First-principles data

Within r²SCAN shifted to the HSE06 gap, Lu2Cu2O2SeS (P4mm, no. 99) is found to have a refractive index perpendicular to the c axis at 589 nm of 2.81 and a refractive index along the c axis at 589 nm of 2.65. When GeS2 (amorphous) is measured, the refractive index is 2.1635 (at 532 nm). Within r²SCAN+rVV10 shifted to the HSE06 gap, beta-GeS2 is found to have a RI at 589 nm (close to the ab-plane normal) of 2.26, a refractive index at 589 nm in a direction 9° from the a axis of 2.32 and a refractive index along the b axis at 589 nm of 2.39. MgZn2MnS4 (I-42m, no. 121) was studied in r²SCAN shifted to the HSE06 gap, where its refractive index perpendicular to the c axis at 589 nm equals 2.26 and its refractive index along the c axis at 589 nm equals 2.28. Within r²SCAN+U shifted to the HSE06 gap, Ti4V2O9 (Cc, no. 9) is found to have a refractive index at 589 nm nearly normal to the bc plane of 3.52, a n at 589 nm along the indicatrix axis 6° from the crystallographic c axis of 3.43 and a refractive index along the b axis at 589 nm of 3.70. Ba2OS (Cmc21) was studied in r²SCAN+rVV10 shifted to the HSE06 gap, where its refractive index n_a at 589 nm equals 2.07, its refractive index along the b axis at 589 nm equals 2.09 and its refractive index along the c axis at 589 nm equals 2.05. Within r²SCAN+U shifted to the HSE06 gap, Bi2CoPdO6 (P2_1/c, no. 14) is found to have a refractive index along the c axis at 589 nm of 3.48, a refractive index along the b axis at 589 nm of 3.54 and a refractive index along a* (λ = 589 nm) of 3.64. Within r²SCAN shifted to the HSE06 gap, CaNpZrO6 (P-31c) is found to have a refractive index perpendicular to the c axis at 589 nm of 2.13 and a refractive index along the c axis at 589 nm of 1.90. Within r²SCAN+rVV10 shifted to the HSE06 gap, Tl3ScPu2Te6 (C2/m, no. 12) is found to have a n at 589 nm along the indicatrix axis 42° from the crystallographic c axis of 3.36, a refractive index along the b axis at 589 nm of 3.55 and a refractive index at 589 nm in a direction 24° from the a axis of 3.58.